Computed values

compound  symmetry  functional  perceptual lightness L*  a* coordinate in CIELAB color space  yellowness (b*)  chroma C*
Ag3GeTe4  I-42m  r2SCAN+rVV10  53  4  -8  9
SrAg8Zn4  I4/mmm  r2SCAN  92  -1  3  3
La2Ag3Al5  P-4m2  r2SCAN  84  -3  4  5
Ba4Rh3C5  C2/m  r2SCAN  68  -5  1  5
Ti5Ge2Sb2  Cmce  r2SCAN  71  0.00  -2  2
ScZr2Au6  C2/m  r2SCAN  76  -1  4  4
Y2Pd4AlSn  P-3m1  r2SCAN  70  23  11  26
HfIrAl  P-62m  r2SCAN  76  -4  -1  4
Ti5CrRu4  P4/mmm  r2SCAN  81  0.00  -1  1
FeNiRuGe  F-43m  r2SCAN  79  -4  2  4
AuZr4N3  P63/mmc  r2SCAN  83  -2  7  8
ThCoSiC  P4/nmm  r2SCAN  69  3  -3  4
FePt2  I4/mmm  r2SCAN  86  1  5  5
W2Cr  Cmcm  r2SCAN  80  0.00  0.00  0.00
Sr2AgZn4Si3  P-4m2  r2SCAN  75  -2  -5  5
YMgZn  P-62m  r2SCAN  85  2  4  4